DFT results

CsRbMnBr$_{4}$ [P2$_{1}$/m] was studied in r2SCAN+U+rVV10, where its ⟨q$_{Bader}$⟩(Cs) equals 0.86 e, its ⟨q$_{Bader}$⟩(Rb) equals 0.85 e, its ⟨q$_{Bader}$⟩(Mn) equals 1.27 e and its ⟨q$_{Bader}$⟩(Br) equals -0.74 e.

A vacancy on the Cl sublattice in Ca$_{2}$VO$_{4}$Cl [Pbcm] (under the most favorable growth conditions for the defect) was studied in r2SCAN with HSE06 band edges (remark: further charges may be stable), where its defect formation energy with E$_{F}$ halfway between the VBM and CBM equals -0.66 eV.

Within HSE06+D3(BJ), a sheet of TaMo2S6 [Cm] (2 layers) is found to have a work function of 6.09 eV.

Within GGA-PBEsol, Au$_{7}$Co [Fm$\bar{3}$m] (remark: not the ground state) is found to have a total magnetic moment per atom of 0.21 μB per atom.

Within r²SCAN, the Ho 3d XPS peak of Ho$_{3}$Tl$_{5}$ [Cmcm] (reference: holmium, in space group 194) is found to have a ΔBE of 0.86 eV, an initial-state CLS of 0.87 eV and a relaxation contribution to the binding energy shift of -0.01 eV.

TaV2WMo5 [Cmc21] was studied in r²SCAN, where its ρ × λ (worst axis) equals 10.8 ×10⁻¹⁶ Ω m².

Within r2SCAN+rVV10, Ge4Te5 [P-3m1] is found to have a ΔE$_{f}$ of -0.03 eV/atom.

largely disordered LuRu on amorphous HfO2 with 2 O/nm² between them was studied in r2SCAN with HSE06 band edges (remark: a learned potential made the glass; doubtful), where its hole Schottky barrier equals 4.237 eV.

Within r²SCAN, MnRu$_{2}$Al$_{3}$ [P4/mmm] (remark: doubtful) is found to have an incompressibility of 164 GPa.

Within r2SCAN+rVV10, Rb$_{2}$PtAs$_{2}$S$_{6}$ [P$\bar{3}$] is found to have a m* of holes parallel to the (001) plane of 1.5 mₑ and a m*$_{h}$,∥c of 3.0 mₑ.

K$_{3}$PtP$_{2}$ [C2/c] was studied in r2SCAN+rVV10, where its real part of the relative permittivity at 633 nm equals 5.5 and its ε$_{2}$ at 633 nm equals 5.2.

Within r2SCAN+rVV10, CsPaTe$_{2}$Cl [P2$_{1}$/m] is found to have a CBM effective mass of 28.00 mₑ.

Within r2SCAN+rVV10, C13H16O3 [P21] is found to have a CBM effective mass of 15.00 mₑ.

Mn$_{3}$Pt$_{2}$Fe$_{3}$ [R$\bar{3}$m] (at 3 gigapascals) was studied in HISS (remark: not the ground state; doubtful: the run may have ended in a false, metastable or unconverged electronic or spin state), where its DOS near E$_{F}$ (about ±0.2 eV) equals 0.205 states/eV per atom, its spin polarisation in the vicinity of the Fermi level equals 13.75 % and its largest single-site spin moment (m$_{max}$) equals 4.016 μ_B.

Y4Bi2PTe [P2/m] was studied in r2SCAN+rVV10, where its ΔE$_{f}$ equals -1.42 eV/atom.

V3Se [Pm-3n] was studied in GGA-PBEsol, where its calculated band-gap energy equals 0.00 eV.